{"formula": "La6SiPb2", "sg": "Amm2, No. 38", "xc": "SevenNet-l3i5 (machine-learned potential)", "remark": "doubtful", "cell volume (18 atoms) [Å³]": 594.3}
{"formula": "Zr2TiTe6", "sg": "C2/m", "xc": "LDA", "cell volume (18 atoms) [Å³]": 496.5, "volume per atom [Å³]": 27.58}
{"formula": "MgCd2STe2", "sg": "P3m1", "xc": "LDA", "cell volume (6 atoms) [Å³]": 178.5}
{"formula": "sodium stannate", "sg": "C2/c, No. 15", "xc": "PBEsol", "cell volume [Å³]": 353.6, "number of formula units Z": 4, "volume per atom [Å³]": 14.73}
{"formula": "KBiHf2O6", "sg": "Pmm2", "xc": "r2SCAN", "cell volume [Å³]": 139.9, "number of atoms in the cell": 10, "volume per atom [Å³]": 13.99}
{"formula": "C10H8ClN3O4", "sg": "P-1, No. 2", "xc": "r²SCAN+rVV10", "cell volume [Å³]": 530.9, "number of atoms in the cell": 52}
{"formula": "CaCdSn4Cu2O8", "sg": "I4mm, No. 107", "xc": "LDA", "cell volume [Å³]": 453.2, "number of atoms in the cell": 32}
{"formula": "Fe5Ni2 intermetallic", "sg": "C2/m, No. 12", "xc": "EAM (force field)", "cell volume (14 atoms) [Å³]": 154.8, "volume per atom [Å³]": 11.05}
{"formula": "cobalt indium protactinium sulfide (CoInPaS3)", "sg": "Cmcm, No. 63", "xc": "r2SCAN", "cell volume [Å³]": 552.2, "number of atoms in the cell": 24, "volume per atom [Å³]": 23.01}
{"formula": "BaSrPt10 intermetallic", "sg": "P6/mmm, No. 191", "xc": "r2SCAN", "cell volume [Å³]": 228.8, "number of formula units Z": 1}
{"formula": "Ga3PAs2", "sg": "P3m1", "xc": "GAM", "cell volume (6 atoms) [Å³]": 140.2, "volume per atom [Å³]": 23.37}
{"formula": "potassium rhodium selenide (KRhSe2)", "sg": "P-3m1, No. 164", "xc": "r2SCAN", "cell volume [Å³]": 92.37, "number of formula units Z": 1}
{"formula": "t-hafnium oxide", "xc": "LDA", "cell volume [Å³]": 63.13, "number of atoms in the cell": 6}
{"formula": "Li2CdCoN2", "sg": "Cm", "xc": "SOGGA", "cell volume (Z = 2) [Å³]": 130.9}
{"formula": "rubidium zinc antimonide (Rb2Zn5Sb4)", "sg": "Cmcm, No. 63", "xc": "HSE06", "cell volume (Z = 4) [Å³]": 1195}
{"formula": "indium bismuthide", "sg": "P-6m2, No. 187", "xc": "r²SCAN+D3(BJ)", "remark": "doubtful: it relaxed to a cell whose proportions differ from the given one's by over 8%", "cell volume [Å³]": 57.36, "number of formula units Z": 1, "volume per atom [Å³]": 28.68}
{"formula": "MnCoSi", "sg": "Pnma", "xc": "r2SCAN", "cell volume [Å³]": 144.0, "number of atoms in the cell": 12, "volume per atom [Å³]": 12.00}
{"formula": "nickel palladium gold antimonide (NiPdAu2Sb8)", "sg": "I4/mmm, No. 139", "xc": "BEEF-vdW", "cell volume [Å³]": 617.9, "number of formula units Z": 2}
{"formula": "hafnium zirconium carbide (Hf2ZrC3)", "sg": "P-3m1, No. 164", "xc": "SevenNet-l3i5 (machine-learned potential)", "cell volume (Z = 1) [Å³]": 76.74}
{"formula": "Sc3Zr3Si2P4S24Cl", "sg": "P1", "xc": "r²SCAN+rVV10", "cell volume [Å³]": 853.2, "number of atoms in the cell": 37}
{"formula": "Co2RhAl3 intermetallic", "sg": "P4/mmm, No. 123", "xc": "PET-OMat-S (machine-learned potential)", "cell volume (Z = 1) [Å³]": 73.61}
{"formula": "beta-Y2Si2O7", "sg": "C2/m", "xc": "LDA", "cell volume (Z = 2) [Å³]": 276.2}
{"formula": "zirconium titanium vanadium nitride (Zr3TiV8N4)", "sg": "I4mm, No. 107", "xc": "PET-OMat-S (machine-learned potential)", "cell volume [Å³]": 411.6, "number of formula units Z": 2}
{"formula": "PbTiSiO5", "sg": "C2/c, No. 15", "xc": "r2SCAN", "cell volume [Å³]": 397.8, "number of atoms in the cell": 32, "volume per atom [Å³]": 12.43}
{"formula": "ZnSi2O5", "sg": "P21, No. 4", "xc": "r²SCAN+rVV10", "cell volume [Å³]": 826.9, "number of atoms in the cell": 64}
{"formula": "FrRaBiThO6", "sg": "P42/mmc, No. 131", "xc": "r2SCAN", "cell volume [Å³]": 350.6, "number of atoms in the cell": 20}
{"formula": "Ca2PbTiO6", "sg": "I4/m", "xc": "PBEsol", "cell volume [Å³]": 249.2, "number of atoms in the cell": 20}
{"formula": "bismuth tin telluride (Bi2SnTe4)", "sg": "R-3m, No. 166", "xc": "HSEsol", "cell volume (hexagonal axes, 21 atoms) [Å³]": 686.9}
{"formula": "lead hafnium tin oxide (Pb2HfSnO6)", "sg": "Pmm2, No. 25", "xc": "SevenNet-0 (machine-learned potential)", "cell volume (10 atoms) [Å³]": 144.1}
{"formula": "zabuyelite (lithium carbonate)", "sg": "C2/c, No. 15", "xc": "PBEsol", "cell volume (Z = 4) [Å³]": 233.5}
{"formula": "copper aluminum selenide (Cu2AlSe2)", "sg": "I4/mmm, No. 139", "xc": "PET-OMat-S (machine-learned potential)", "cell volume [Å³]": 179.8, "number of atoms in the cell": 10}
{"formula": "cesium cobalt uranium oxide (Cs2CoUO6)", "sg": "Immm, No. 71", "xc": "r²SCAN+U", "cell volume [Å³]": 1654, "number of formula units Z": 8, "volume per atom [Å³]": 20.68}